Sc3ZrO (space group Cm) by r²SCAN → ΔEf -1.26 eV atom⁻¹
α-quartz GeO2 (space group P3121), P on Ge's site next to Si on Ge's site by r²SCAN (remark: P_Ge–Si_Ge(-1) has rearranged away from the named sites; the host may rearrange around P_Ge–Si_Ge(-1)) → (+/-) thermodynamic transition level above the valence band edge 4.33 eV
CrZr7(P2O7)8 (space group P-1) by GGA-PBEsol → ΔEf -2.63 eV atom⁻¹
Rb2YPuO6 (space group Fm-3m) by r²SCAN → splitting between the top valence band and the next same-spin band 0.00 eV
Sr2RhN (space group P4/mmm) by r2SCAN+rVV10 → energy above the convex hull 37 meV atom⁻¹, cohesion energy 4.19 eV atom⁻¹, density 4.53 g/cm^3
ScCoGa (space group P-62m) by r²SCAN → Vzz(Sc) 1.23 ×10²¹ V/m², asymmetry parameter of the electric field gradient at Sc 0.17, Sc quadrupolar coupling magnitude 6.56 MHz, highest ν_NQR(Sc) 1.40 MHz, Vzz(Ga) 4.53 ×10²¹ V/m², asymmetry parameter of the electric field gradient at Ga 0.20
lead tetraborate (PbB4O7) (space group Pmn2_1) by r²SCAN → average QTAIM charge of Pb 1.53 e, average QTAIM charge of B 2.44 e, average QTAIM charge of O -1.61 e
BaYCuTe3 (space group Cmcm), holes by HSE06 + SOC → S (300 K, doping 1e+18 cm⁻³) 364 uV/K, S (300 K, doping 1e+19 cm⁻³) 184 uV/K, S (300 K, doping 1e+20 cm⁻³) 83 uV/K, S (300 K, doping 1e+21 cm⁻³) 21 uV/K
BaSrAg2Se2F2 (space group P4mm) by r²SCAN → Vzz(Sr) 3.80 ×10²¹ V/m², asymmetry parameter of the electric field gradient at Sr 0.00, Sr quadrupolar coupling magnitude 28.0 MHz, highest ν_NQR(Sr) 4.67 MHz, Vzz(F) -1.03 ×10²¹ V/m², asymmetry parameter of the electric field gradient at F 0.60
Na2TiOS2 (space group P2_1/c), temp. 300 K by r²SCAN → κph 2.2 W/m-K, lattice thermal conductivity without isotope scattering 2.2 W/m-K, κL at 100 nm grain size 1.7 W/m-K, thermal diffusivity α (lattice only) 1.2 mm²/s, heat capacity at constant volume (Cv) 1.76 MJ/(m³ K), anharmonic linewidth/frequency (heat-capacity-weighted, %) 3.2
PbHfS3 (space group Pnma) by HSE06 + SOC → thermopower S (undoped, T = 900 K) -228 uV/K
Ba2CuAu3 (space group Fmmm) by r²SCAN → modulus of rigidity 20.2 GPa, E-modulus 53.4 GPa, Poisson's ratio σ 0.32, density 9.35 g/cm^3, bulk modulus 47.6 GPa, universal anisotropy 0.27
Ag2Zn (space group I4/mmm), +2.4% biaxial strain in the (100) plane, other dimensions held by LAK → density of states within about 0.2 eV of the Fermi energy 0.276 states/eV per atom, mean magnitude of the group velocity on the Fermi surface 11.86 10⁵ m/s
La5RuIn2 (space group Pbam) by r²SCAN → average QTAIM charge of La 1.09 e, average QTAIM charge of Ru -2.02 e, average QTAIM charge of In -1.72 e
LiSr2AlSb2Se (space group P2/m), neutral selenium vacancy by r²SCAN → net magnetic moment of the vacancy supercell relative to the pristine supercell 0.00 Bohr magnetons
Ti3Sn (space group Pm-3m), [110]–[001] shear strain: +3.38% by r²SCAN → mean NN distance 2.903 Å, shortest Ti nearest-neighbour distance 2.903 Å, longest Ti–neighbour distance in the first coordination sphere 2.973 Å